monoclinic Sc6NiRu2Ir3 intermetallic (space group C2/m, monoclinic) by PBEsol → cell volume V 382.3 Å³, number of atoms in the cell 24
tetragonal Ti3Mo2Al intermetallic (space group P4/mmm, tetragonal) by r2SCAN+SOC → volume of the unit cell (6 atoms) 95.99 Å³
rock-salt LaS (space group Fm-3m) by r2SCAN+rVV10 → volume of the unit cell (Z = 4) 201.8 Å³
tetragonal MgAu2Ga intermetallic (space group P4/mmm, tetragonal) by r²SCAN → unit cell volume 68.14 Å³, number of atoms in the cell 4, volume per atom 17.04 Å³